First-principles data

| Formula | Symmetry | Method | Result |
|---|---|---|---|
| C6 F1 N2 O1 S4 | No. 36 | r2SCAN+rVV10 | energy of formation 0.00 eV/atom |
| F-43m GaP(110)/Fm-3m GeTe(100) stack | - | r2SCAN+rVV10 with HSE06 band edges | valence offset (film less substrate) -1.16 eV; conduction offset (film less substrate) 0.77 eV |
| Re1 S4 Te2 W2 | No. 156 | rev-vdW-DF2 | volume 20.3 Å³/atom |
| Cs3 Hf1 S8 Y3 | No. 166 | r2SCAN+rVV10 | electron mass (in the ab plane) 0.49 m_e; electron mass (along c) 0.84 m_e |